First-principles data

crystal; space group; functional; result
Sn4Ge3C; P-43m; PBEsol; "unit cell volume (8 atoms) 199.0 Å³; volume per atom 24.88 Å³"
PdO2; P63mc; r2SCAN+D3(BJ); "unit cell volume 68.04 Å³; number of formula units Z 2"
ThCr2Si2-type BaPd2As2; -; PBE0; "unit cell volume (Z = 2) 208.9 Å³; volume per atom 20.89 Å³"
tetragonal Ta4NbMo; P4/mmm, No. 123; PET-MAD-S 1.6 (machine-learned potential); "unit cell volume 106.3 Å³; number of atoms in the cell 6"
hexagonal RbYS2; P6_3/mmc, No. 194; LDA; "unit cell volume 203.1 Å³; number of atoms in the cell 8"
orthorhombic Ta3Co2PtAu; Cmmm, No. 65; r²SCAN; unit cell volume (Z = 4) 436.8 Å³
hexagonal ScTlS2; P6_3/mmc, No. 194; PBEsol; unit cell volume (Z = 2) 177.6 Å³
Y2Ti2Ga2B; C2/m; r2SCAN+rVV10; unit cell volume (Z = 2) 278.2 Å³
orthorhombic Ta19O20; Cmmm, No. 65; r²SCAN; "unit cell volume (78 atoms) 967.2 Å³; volume per atom 12.40 Å³"
tetragonal CaHfRh4Si4; P4/mmm, No. 123; r²SCAN; "unit cell volume 157.5 Å³; number of formula units Z 1"
cubic NbNiSi; F-43m, No. 216; MACE-MPA-0 (machine-learned potential); "unit cell volume 180.8 Å³; number of atoms in the cell 12"
rhombohedral Lu2ScAlO6; R3, No. 146; MACE-MPA-0 (machine-learned potential); "unit cell volume (hexagonal axes) 356.5 Å³; number of formula units Z 3"
rhombohedral Sc2SiTe; R-3m, No. 166; r²SCAN; unit cell volume (hexagonal axes, 12 atoms) 277.9 Å³
trigonal TaHSe; P-3m1, No. 164; rev-vdW-DF2; "unit cell volume 87.84 Å³; number of formula units Z 2; volume per atom 14.64 Å³"
monoclinic RbK5Cl6; C2/m, No. 12; PET-MAD-S 1.6 (machine-learned potential); "unit cell volume (24 atoms) 766.1 Å³; volume per atom 31.92 Å³"
orthorhombic Rh3Ag; Cmmm, No. 65; PET-OMAD-S (machine-learned potential); "unit cell volume 113.2 Å³; number of formula units Z 2"
Ta3N5; Cmcm; MACE-MPA-0 (machine-learned potential); "unit cell volume 413.5 Å³; number of formula units Z 4"
BeZnGe2P2As2; P1; HSEsol+SOC; "unit cell volume 155.5 Å³; number of formula units Z 1"
K2Ge2Se5; P21/c; MACE-MPA-0 (machine-learned potential); unit cell volume (Z = 8) 2455 Å³
Ti3Nb2WN6; Cmmm; PET-OMat-S (machine-learned potential); "unit cell volume 246.5 Å³; number of atoms in the cell 24; volume per atom 10.27 Å³"
monoclinic Al3InPAsSb2; Cm, No. 8; MACE-MPA-0 (machine-learned potential); "unit cell volume 430.4 Å³; number of atoms in the cell 16; volume per atom 26.90 Å³"
orthorhombic Fe2CoN; C222_1, No. 20; r²SCAN; "unit cell volume 163.4 Å³; number of formula units Z 4; volume per atom 10.21 Å³"
orthorhombic SrCuZnF7; Pnma, No. 62; r²SCAN; unit cell volume (40 atoms) 499.6 Å³
orthorhombic Na4PdPtH4; Cmmm, No. 65; PBEsol; "unit cell volume 279.9 Å³; number of atoms in the cell 20"